According to r²SCAN, Pd3Cu2 (I4/mmm) has a ΔEf of -0.09 eV atom⁻¹.